{"formula": "Rh3Tl2S2", "sg": "R-3m", "xc": "r2SCAN+rVV10", "magnetic moment per formula unit [μB]": 0.00}
{"formula": "LiZn2BS4", "sg": "Pmn2_1, orthorhombic", "xc": "DFT-r2SCAN", "total spin moment [μB per formula unit]": 0.00}
{"formula": "LuSeCl", "sg": "P2_1/m, monoclinic", "xc": "DFT-PBE", "total spin moment [μB per formula unit]": 0.00}
{"formula": "TaMnIrNi", "sg": "Pmmm, orthorhombic", "xc": "DFT-PBEsol", "remark": "another spin order may be lower", "magnetic moment per formula unit [μB]": 1.77}
{"formula": "α-TiCl3", "sg": "R-3", "xc": "DFT (LDA)", "total spin moment [μB per formula unit]": 1.00}
{"formula": "Fe4CoGe2", "sg": "R-3m, rhombohedral", "xc": "DFT-r2SCAN", "total magnetic moment per formula unit [μB]": 11.11}
{"formula": "inverse Heusler Ti2CoGa", "xc": "DFT-HSE06", "remark": "doubtful", "total magnetic moment [μB/formula unit]": 2.02}
{"formula": "Gd2Pd5Pt", "sg": "P4/mmm", "xc": "DFT-r2SCAN", "net moment per formula unit [μB]": 0.00}